Computed values

In4GaN4Sb in R3m / r2SCAN+rVV10 / unit cell volume (hexagonal axes, Z = 3): 528.1 Å³ / volume per atom: 17.60 Å³